* Cu2GdO4 (C2/c): DFT-r2SCAN vibrational entropy (50 K) 7.7 J/(mol K), vibrational entropy (100 K) 32.9 J/(mol K), vibrational entropy (200 K) 88.9 J/(mol K), vibrational entropy (298 K) 137.9 J/(mol K), vibrational entropy (600 K) 244.3 J/(mol K), vibrational entropy (1000 K) 329.7 J/(mol K)
* SrNi12B6 (R-3m): DFT-r2SCAN energy above hull 0.0 meV/atom, cohesive energy 5.34 eV/atom, states at Fermi level 0.47 per eV per atom, unenhanced Sommerfeld coefficient 21.1 mJ/(mol K²), density 7.39 g/cm³
* BaNd2O4 (Pnma): DFT-r2SCAN isochoric heat capacity (50 K) 37.1 J/(mol K), isochoric heat capacity (100 K) 81.9 J/(mol K), isochoric heat capacity (200 K) 132.3 J/(mol K), isochoric heat capacity (298 K) 151.9 J/(mol K), isochoric heat capacity (600 K) 168.0 J/(mol K), isochoric heat capacity (1000 K) 172.2 J/(mol K)
* Co5Ge6NiZr (Cmm2), biaxially strained by -2% in the (010) plane: PBEsol+DMFT electronic heat capacity coefficient γ 41.34 mJ/(mol K²)
* Ga6HfTi (P4/mmm): PBEsol+DMFT electronic heat capacity coefficient γ 12.200 mJ/(mol K²)
* CrMoP2 (Imm2): DFT-r2SCAN energy above hull 96 meV/atom, cohesive energy 4.52 eV/atom, states at Fermi level 0.39 per eV per atom, unenhanced Sommerfeld coefficient 3.68 mJ/(mol K²), density 6.32 g/cm³
* K2AgCu2Cl6 (C2/m): r²SCAN+U+rVV10 energy above hull 58 meV/atom, states at Fermi level 0.24 per eV per atom, unenhanced Sommerfeld coefficient 6.2 mJ/(mol K²), density 3.20 g/cm³
* TiNi2B4 (Immm): DFT-r2SCAN energy above hull 39 meV/atom, cohesive energy 6.12 eV/atom, states at Fermi level 0.38 per eV per atom, unenhanced Sommerfeld coefficient 6.23 mJ/(mol K²), density 6.04 g/cm³